formula	symmetry	theory	result
AlHfC2	#123	PET-OMAD-S (machine-learned potential)	unit cell volume 45.01 Å³; number of formula units Z 1
Al4W3	#139	DFT-HSE06	unit cell volume 213.7 Å³; number of formula units Z 2
Al2Hg4GeTe5Br8	#82	r2SCAN+rVV10	unit cell volume 1256 Å³; number of atoms in the cell 40
RuNiGe2	P4/mmm	DFT-PBEsol	unit cell volume 52.21 Å³; number of atoms in the cell 4